Compound	Space group	Case	Theory	Remark	Result	expt.
monoclinic K4Fe2O5	P21/c	-	HSE06	-	calculated bandgap energy 4.27 eV	-
Cd2SnSiP4	I-4	As on Si's site	r²SCAN with HSE06 band edges	-	luminescence band width at 300 K for capture of a hole by the defect with charge 0 0.27 eV	-
LaYZn2Ge2	P63/mmc	-	r2SCAN	-	second-order elastic constant C11 166 GPa; second-order elastic constant C12 45.6 GPa; second-order elastic constant C13 49.3 GPa; second-order elastic constant C33 112 GPa; second-order elastic constant C44 67.9 GPa	-
C14H12CdN6O6	P21/c	-	r²SCAN+rVV10	-	average Bader volume of Cd 15.1 Å^3; average Bader volume of C 8.6 Å^3; average Bader volume of O 16.2 Å^3; average Bader volume of N 14.0 Å^3; average Bader volume of H 4.0 Å^3	-
Ba2AsF7	C2/c	-	r2SCAN	-	average Bader volume of Ba 24.2 Å^3; average Bader volume of As 14.8 Å^3; average Bader volume of F 15.0 Å^3	-
orthorhombic ZrNb2Ga	Cmcm	-	r2SCAN	-	Ga 4p electron count per atom (filled states) 2.4; centroid of the occupied Ga 4p PDOS (EF = 0) -2.09 eV	-
triclinic C16H11CdIN2O	P-1	-	r²SCAN+rVV10	-	EFG Vzz (Cd) -3.95 ×10²¹ V/m²; η of the EFG at Cd 0.82; EFG Vzz (O) 13.0 ×10²¹ V/m²; η of the EFG at O 0.40; magnitude of CQ(O) 8.07 MHz; frequency of the uppermost O NQR line 2.35 MHz	-
LiMg2ReN4	Pmn21	at 600 K	r2SCAN	-	phonon frequency below which 50% of the heat is carried 72 cm^-1; phonon frequency below which 90% of the heat is carried 211 cm^-1	-
GeSi5	Pmn21	(100) surface, 7.7 Å film, hydrogen-capped	LDA	doubtful: it includes the strain energy of another functional's geometry	γ (relative to bulk and molecular H2) 0.146 J/m²	-
rhombohedral Zr12AlGaO2	R-3	+0.5% equibiaxial strain in (0001)	r2SCAN	-	volume per atom 19.9 A^3/atom	-
half-Heusler HfCoAs	-	-	HSE06	-	calculated bandgap energy 1.80 eV	-
orthorhombic Cd2Pb2SSe2Te	Amm2	-	PBEsol	-	calculated smallest direct gap 0.976 eV	-
PdSiS3	C2/m	(100) surface, ending in S over S and Pd	r²SCAN+rVV10	-	mean in-plane tensile surface stress 0.0 N/m	-
cubic Cu3Sn	Pm-3m	-	r2SCAN	-	CIE 1976 lightness 90; a* value -2; b* coordinate in CIELAB colour space 18; C* 18	-
GdThAu2	Pmn21	-	r2SCAN	-	NN Au–Au separation 3.03 Å; nearest-neighbour Th–Au distance 3.05 Å; nearest-neighbour Gd–Au distance 3.06 Å	-
orthorhombic Y2Ni2Hg	Immm	-	r²SCAN, at 300 K with vibrations	-	equilibrium volume at 300 K (r2SCAN + phonons) 19.78 A^3/atom	-
Ag2BeGeTe4	I-4	-	r²SCAN+rVV10	-	formation energy per atom -0.16 eV/atom	-
melt-quenched amorphous Zr0.4Bi0.34Te0.26O1.83	-	-	r²SCAN+rVV10	a learned potential made the glass; this method failed its lab check; its conductivities tend to be low	κAF at 100 K 0.288 W/mK; κAF at 150 K 0.395 W/mK; κAF at 200 K 0.474 W/mK; κAF at 250 K 0.530 W/mK; κAF at 400 K 0.618 W/mK; κAF at 500 K 0.645 W/mK	-
orthorhombic Na3AlP2	Ibam	-	r2SCAN	-	distance to the convex hull 0.0 meV per atom; atomization energy per atom 2.92 eV/atom; crystallographic density Dx 1.96 g/cm3	density = 1.94 g/cm³ (orthorhombic, X-ray density)
monoclinic MgMn2WO6	P21/c	-	r²SCAN+U	-	max. phonon frequency 816 cm^-1; ⟨ωph⟩ 345 cm^-1; TD derived from the average phonon frequency 662 K; maximum phonon gap 55 cm^-1; zero-point energy 64.2 meV per atom; specific heat cv at 298 K 0.468 kJ/(kg K)	-
La5Zn4	C2/m	-	r2SCAN	-	NN Zn–Zn separation 2.62 Å; nearest-neighbour La–Zn distance 3.05 Å	-
RbTmHgTe3	Cmcm	-	r²SCAN+rVV10	-	mh* along a 0.17 m_0; m*h,∥c 0.97 m_0; hole effective mass along b 2.2 m_0	-
monoclinic Ba5CaTe6	C2/m	at a temperature of 300 K	r²SCAN+rVV10	-	wavenumber below which modes carry 50% of the heat in a polycrystal with 100 nm grains 46 cm^-1; wavenumber below which modes carry 90% of the heat in a polycrystal with 100 nm grains 83 cm^-1	-
tetragonal Nb5Te4	I4/m	-	r2SCAN	-	% change in a per 1% change in cell volume 0.21; relative change in cell parameter c (%) for a relative volume change of 1% 0.58	-